formula	space group	theory	result
Sc3As2S	Immm	SOGGA11	conventional cell volume 239.8 Å³; number of atoms in the cell 12
GaAlS2Se	Cm	r2SCAN	conventional cell volume (Z = 2) 231.3 Å³